{"compound": "Rb2PdTe2", "space_group": "Immm", "method": "QSGW with the vertex", "E_g (QSGW with vertex corrections) [eV]": 1.46, "smallest direct gap in vertex-corrected quasiparticle self-consistent GW [eV]": 2.32}